First-principles data

Sc₃InN(100)/SrCaSn(100) junction by r2SCAN+rVV10 (remark: this method failed a lab check: work of separation) => separation work 1.44 J m-2
ordered ZnSe₀.₇₅S₀.₂₅ (space group R3m, no. 160) by r2SCAN => E above hull 9 meV atom⁻¹, cohesive energy 2.93 eV atom⁻¹, density ρ 5.02 g/cm³
FrPbSn (space group P4/nmm) by r2SCAN => mean interband ε″ (800–2500 nm) 12
AgGa(SeO₄)₂ (space group C2/m, no. 12), mobile electrons by HSE06 + spin-orbit coupling => thermopower S with 1e+18 carriers/cm³ at 600 K -473 μV/K, thermopower S with 1e+19 carriers/cm³ at 600 K -278 μV/K, thermopower S with 1e+20 carriers/cm³ at 600 K -110 μV/K